Calculated properties

r²SCAN+rVV10 gives CsPbNpTe3 (space group P21/m) a unit cell volume of 507.7 Å³ and a number of atoms in the cell of 12.